* Ca1 Mg1 O6 Ti2 (#15): r2SCAN electron effective mass 4.00 electron masses
* Al1 N4 Sc2 Y1 (#8): HLE17 electron effective mass 0.40 electron masses
* Cd1 La1 P1 Te1 (#166): vdW-DF electron effective mass 0.13 electron masses
* wurtzite AlN (P63mc), +2.25% shear strain between [11-20] and [1-100]: r2SCAN electron effective mass 0.31 electron masses